Formula & Space group & Method & Result \\
\hline
orthorhombic Ba4AuSi22 & Ama2, orthorhombic & r2SCAN meta-GGA & states at the Fermi level per eV per atom of its element (Ba 5d) 0.73; states at the Fermi level per eV per atom of its element (Au 5d) 0.055; states at the Fermi level per eV per atom of its element (Si 3p) 0.32 \\
CsSb2Se4 & P-1 & r²SCAN+rVV10 & energy of formation -0.61 eV/atom \\
Fe7Co2Al3 & Immm & DFT (PBEsol) & calculated band gap 0.00 eV \\
cubic Ra2ZrTiO6 & Fm-3m, cubic & r2SCAN meta-GGA & electron density of states mass 4.0 m_e; effective density of conduction states at 300 K 2e+20 per cm³; distance to the next conduction band 0.00 eV; hole mass 2.4 m_e; hole density of states mass 11 m_e; effective density of valence states at 300 K 8.9e+20 per cm³ \\